Rb2Cu3AcF12 in R-3m
functional: r2SCAN meta-GGA
quadrupole coupling size (Cu): 73.1 MHz
highest NQR line (Cu): 36.6 MHz
field gradient Vzz (Ac): 26.6 ×10²¹ V/m²
field gradient's asymmetry (Ac): 0.00

Li2MgN2H2 in No. 60
functional: r2SCAN meta-GGA
quadrupole coupling size (N): 2.92 MHz
highest NQR line (N): 2.28 MHz
field gradient Vzz (H): 3.79 ×10²¹ V/m²
field gradient's asymmetry (H): 0.03
quadrupole coupling size (H): 0.262 MHz
highest NQR line (H): 0.199 MHz

La2CuSb4 in P-4m2
functional: r2SCAN+rVV10
quadrupole coupling size (Cu): 4.20 MHz
highest NQR line (Cu): 2.10 MHz

Cs2BaCu2Cl6 in No. 12
functional: r2SCAN+rVV10
quadrupole coupling size (Ba): 40.2 MHz
highest NQR line (Ba): 20.1 MHz
field gradient Vzz (Cu): 11.8 ×10²¹ V/m²
field gradient's asymmetry (Cu): 0.04
quadrupole coupling size (Cu): 62.6 MHz
highest NQR line (Cu): 31.3 MHz